First-principles data

Li<sub>2</sub>TlRhF<sub>6</sub> (space group C2/c)
functional: r2SCAN meta-GGA
average Bader charge of Li: 0.92 e
average Bader charge of Tl: 0.88 e
average Bader charge of Rh: 1.67 e
average Bader charge of F: -0.73 e